| Formula | Space group | Theory | Electron-phonon resistivity at 300 K [μΩ cm] |
|---|---|---|---|
| YAgZnAl$_{2}$ | I4mm, No. 107 | PBEsol | 14.8 |